sodium metaborate (NaBO2) in R-3c by DFT (r2SCAN) → bulk modulus 54 GPa
Ta2NiTe7 in C2/m by r²SCAN+rVV10 → DOS at EF with SOC 0.14 per eV per atom